hexagonal Hf4AsC2S (P-6m2, no. 187) / HSE06 / conventional cell volume: 122.3 Å³ / number of atoms in the cell: 8
orthorhombic NpOCl2 (Immm, no. 71) / r2SCAN+rVV10 / conventional cell volume: 190.4 Å³ / number of atoms in the cell: 8 / volume per atom: 23.80 Å³
orthorhombic Ta5Al (Cmmm, no. 65) / r2SCAN / conventional cell volume: 211.6 Å³ / number of atoms in the cell: 12
monoclinic RbH6Si12C12O3I (P21/m, no. 11) / r2SCAN / conventional cell volume (70 atoms): 875.0 Å³
monoclinic ordered MoS0.6Se1.4 (Cm, no. 8) / PET-OMAD-S+D3(BJ) (machine-learned potential) / conventional cell volume: 537.4 Å³ / number of atoms in the cell: 30
tetragonal Ca2Ir4ZnPb3 (P-4m2, no. 115) / PBEsol / conventional cell volume (10 atoms): 210.6 Å³
tetragonal Pb2HfTiO6 (P4mm, no. 99) / PBE / conventional cell volume: 139.6 Å³ / number of formula units Z: 1
tetragonal Rh2PtAl (P4/mmm, no. 123) / HSE06 / conventional cell volume (Z = 1): 55.44 Å³
tetragonal LaRuC (P4/nmm, no. 129) / PBEsol / conventional cell volume (Z = 2): 112.9 Å³ / volume per atom: 18.81 Å³
trigonal ordered In0.75Al0.25P0.25As0.75 (P3m1, no. 156) / LDA / conventional cell volume: 204.6 Å³ / number of atoms in the cell: 8 / volume per atom: 25.57 Å³
orthorhombic Pb2O3 (lead sesquioxide) (Cmcm, no. 63) / PBEsol / conventional cell volume (Z = 4): 301.9 Å³ / volume per atom: 15.10 Å³
rhombohedral In2Al3As3P2 (R3m, no. 160) / PET-OMat-S (machine-learned potential) / conventional cell volume (hexagonal axes): 739.1 Å³ / number of formula units Z: 3
rock-salt YSe (Fm-3m) / r2SCAN / conventional cell volume: 191.0 Å³ / number of formula units Z: 4
monoclinic RhNbI7 (C2/m, no. 12) / r2SCAN+rVV10 / conventional cell volume (Z = 4): 1206 Å³ / volume per atom: 33.50 Å³
tetragonal SrSbF (P4/nmm, no. 129) / r2SCAN+rVV10 / conventional cell volume (6 atoms): 149.9 Å³
orthorhombic Ba2SrHfTi2O9 (Cmmm, no. 65) / PBEsol / conventional cell volume: 387.2 Å³ / number of atoms in the cell: 30
rhombohedral GaAl3O6 (R3, no. 146) / r2SCAN / conventional cell volume (hexagonal axes): 263.1 Å³ / number of formula units Z: 3
tetragonal Ti4HfRu (P4/mmm, no. 123) / r2SCAN+rVV10 / conventional cell volume (Z = 1): 101.7 Å³
orthorhombic LiZrNSe (Pmmn, no. 59) / r2SCAN+rVV10 / conventional cell volume: 137.9 Å³ / number of atoms in the cell: 8 / volume per atom: 17.24 Å³
YInO2 (R-3m) / r2SCAN / conventional cell volume (hexagonal axes): 199.1 Å³ / number of atoms in the cell: 12 / volume per atom: 16.59 Å³
cubic Cs2NaGaF6 (Fm-3m, no. 225) / r2SCAN / conventional cell volume: 653.1 Å³ / number of formula units Z: 4
monoclinic RePO3Cl6 (P21/c, no. 14) / r2SCAN+rVV10 / conventional cell volume: 988.7 Å³ / number of formula units Z: 4
PdSeCl (P42/mmc) / r2SCAN+rVV10 / conventional cell volume (Z = 4): 267.1 Å³
Ga4PAs3 (Cm) / r2SCAN / conventional cell volume: 353.4 Å³ / number of formula units Z: 2